r2SCAN gives CoMo2B2 in P4/mbm a mean Bader charge (Mo) of 0.84 e, a mean Bader charge (Co) of -0.03 e and a mean Bader charge (B) of -0.82 e. r²SCAN+U+rVV10 predicts that MnFr3Br5 in I4/mcm has a mean Bader charge (Fr) of 0.85 e, a mean Bader charge (Mn) of 1.28 e and a mean Bader charge (Br) of -0.77 e. r²SCAN+rVV10 predicts that Hf3Se2 in I4/mmm has a mean Bader charge (Hf) of 0.82 e and a mean Bader charge (Se) of -1.23 e. r²SCAN+rVV10 predicts that KZnNpSe3 in Cmcm has a mean Bader charge (K) of 0.83 e, a mean Bader charge (Zn) of 0.70 e, a mean Bader charge (Np) of 1.78 e and a mean Bader charge (Se) of -1.10 e. r2SCAN predicts that Al5MnSc in P4/mmm has a mean Bader charge (Sc) of 1.33 e, a mean Bader charge (Mn) of -2.42 e and a mean Bader charge (Al) of 0.22 e. r²SCAN+rVV10 predicts that Pu3TeCl7 in P3m1 has a mean Bader charge (Pu) of 1.93 e, a mean Bader charge (Te) of -0.95 e and a mean Bader charge (Cl) of -0.69 e. r2SCAN predicts that Pt9Ni2Ti in P4/mmm has a mean Bader charge (Ti) of 1.70 e, a mean Bader charge (Ni) of 0.52 e and a mean Bader charge (Pt) of -0.31 e. r2SCAN predicts that AlAu4Mg2Ba in R-3m has a mean Bader charge (Ba) of 1.31 e, a mean Bader charge (Mg) of 1.58 e, a mean Bader charge (Au) of -1.55 e and a mean Bader charge (Al) of 1.74 e. r2SCAN gives YRhIrSi2 in I-4m2 a mean Bader charge (Y) of 1.78 e, a mean Bader charge (Rh) of -0.99 e, a mean Bader charge (Ir) of -1.78 e and a mean Bader charge (Si) of 0.50 e. r2SCAN predicts that Cd2CuF8 in C2/m has a mean Bader charge (Cu) of 1.83 e, a mean Bader charge (Cd) of 1.59 e and a mean Bader charge (F) of -0.63 e. r²SCAN+rVV10 gives HgTaS2 in R-3m a mean Bader charge (Hg) of 0.08 e, a mean Bader charge (Ta) of 1.93 e and a mean Bader charge (S) of -1.01 e. r2SCAN predicts that ZnAg5Sc6 in Cmmm has a mean Bader charge (Sc) of 1.53 e, a mean Bader charge (Ag) of -1.57 e and a mean Bader charge (Zn) of -1.34 e. r²SCAN+rVV10 gives RhAuF6 in C2/m a mean Bader charge (Au) of 1.40 e, a mean Bader charge (Rh) of 1.90 e and a mean Bader charge (F) of -0.55 e. r2SCAN predicts that GaRhNiMn in F-43m has a mean Bader charge (Mn) of 0.76 e, a mean Bader charge (Ni) of -0.24 e, a mean Bader charge (Rh) of -0.92 e and a mean Bader charge (Ga) of 0.40 e. r2SCAN gives NiNbSrAs2 in I-4m2 a mean Bader charge (Sr) of 1.45 e, a mean Bader charge (Nb) of 1.18 e, a mean Bader charge (Ni) of -0.18 e and a mean Bader charge (As) of -1.22 e. r2SCAN predicts that Ba2PdCuP2 in P-6m2 has a mean Bader charge (Ba) of 1.31 e, a mean Bader charge (Pd) of -0.46 e, a mean Bader charge (Cu) of 0.01 e and a mean Bader charge (P) of -1.08 e. r2SCAN gives Ba3SiO5 in I4/mcm a mean Bader charge (Ba) of 1.56 e, a mean Bader charge (Si) of 3.28 e and a mean Bader charge (O) of -1.59 e. r2SCAN gives Sn3Y5Ge in P63/mcm a mean Bader charge (Y) of 1.53 e, a mean Bader charge (Sn) of -1.99 e and a mean Bader charge (Ge) of -1.65 e. r2SCAN predicts that ZrPbO3 in Pba2 has a mean Bader charge (Pb) of 1.37 e, a mean Bader charge (Zr) of 2.66 e and a mean Bader charge (O) of -1.34 e. r2SCAN predicts that MnGe2Te2F2 in P-4m2 has a mean Bader charge (Mn) of 0.92 e, a mean Bader charge (Ge) of 1.11 e, a mean Bader charge (Te) of -0.79 e and a mean Bader charge (F) of -0.78 e. r²SCAN+rVV10 gives C9H7FO2S in P-1 a mean Bader charge (O) of -1.38 e, a mean Bader charge (S) of 2.63 e and a mean Bader charge (F) of -0.70 e. r2SCAN gives Tm2S3 in Pnma a mean Bader charge (Tm) of 1.97 e and a mean Bader charge (S) of -1.31 e. r²SCAN+U predicts that MnNiMg30O32 in P4/mmm has a mean Bader charge (Mg) of 1.74 e, a mean Bader charge (Ni) of 1.24 e, a mean Bader charge (Mn) of 1.47 e and a mean Bader charge (O) of -1.72 e. r²SCAN+rVV10 gives Cs3TlMg2I8 in P-3m1 a mean Bader charge (Cs) of 0.86 e, a mean Bader charge (Tl) of 0.58 e, a mean Bader charge (Mg) of 1.65 e and a mean Bader charge (I) of -0.81 e.